- SrLa2Ta2N6 in I4/mmm, #139, evaluated at temperature T = 600 K: DFT-r2SCAN phonon frequency below which 50% of the heat is carried for a grain size of 100 nm 98 cm-1, phonon frequency below which 90% of the heat is carried for a grain size of 100 nm 479 cm-1
- Ca2NbO3N in Cmc2_1, #36, evaluated at temperature T = 600 K: DFT-r2SCAN phonon frequency below which 50% of the heat is carried for a grain size of 100 nm 88 cm-1, phonon frequency below which 90% of the heat is carried for a grain size of 100 nm 449 cm-1
- ZnBe3O4 in I-42m, #121, evaluated at temperature T = 600 K: DFT-r2SCAN phonon frequency below which 50% of the heat is carried for a grain size of 100 nm 172 cm-1, phonon frequency below which 90% of the heat is carried for a grain size of 100 nm 504 cm-1
- Sr2WN3 in P-1, #2, evaluated at temperature T = 600 K: DFT-r2SCAN phonon frequency below which 50% of the heat is carried for a grain size of 100 nm 59 cm-1, phonon frequency below which 90% of the heat is carried for a grain size of 100 nm 184 cm-1
- Tb2SnS5 in Pbam, #55, evaluated at temperature T = 600 K: DFT-r2SCAN phonon frequency below which 50% of the heat is carried for a grain size of 100 nm 66 cm-1, phonon frequency below which 90% of the heat is carried for a grain size of 100 nm 166 cm-1
- Ba2BiFeS5 in Pnma, #62, evaluated at temperature T = 600 K: r²SCAN+rVV10 phonon frequency below which 50% of the heat is carried for a grain size of 100 nm 32 cm-1, phonon frequency below which 90% of the heat is carried for a grain size of 100 nm 81 cm-1
- Ca2ZnSnO5 in Cmc2_1, #36, evaluated at temperature T = 600 K: DFT-r2SCAN phonon frequency below which 50% of the heat is carried for a grain size of 100 nm 104 cm-1, phonon frequency below which 90% of the heat is carried for a grain size of 100 nm 274 cm-1
- Ba6TeSe4 in Cmcm, #63, evaluated at temperature T = 300 K: r²SCAN+rVV10 phonon frequency below which 50% of the heat is carried for a grain size of 100 nm 45 cm-1, phonon frequency below which 90% of the heat is carried for a grain size of 100 nm 77 cm-1
- Y2CrSbO7 in Imma, at 600 K: r²SCAN+U phonon frequency below which 50% of the heat is carried for a grain size of 100 nm 84 cm-1, phonon frequency below which 90% of the heat is carried for a grain size of 100 nm 414 cm-1
- Rh2(SO4)3 in R-3, #148, evaluated at temperature T = 600 K: DFT-r2SCAN phonon frequency below which 50% of the heat is carried for a grain size of 100 nm 60 cm-1
- TlErS2 in R-3m, #166, evaluated at temperature T = 300 K: r²SCAN+rVV10 phonon frequency below which 50% of the heat is carried for a grain size of 100 nm 83 cm-1, phonon frequency below which 90% of the heat is carried for a grain size of 100 nm 197 cm-1
- Ba2Cd2Sb3 in C2/m, #12, evaluated at temperature T = 300 K: r²SCAN+rVV10 phonon frequency below which 50% of the heat is carried for a grain size of 100 nm 34 cm-1, phonon frequency below which 90% of the heat is carried for a grain size of 100 nm 80 cm-1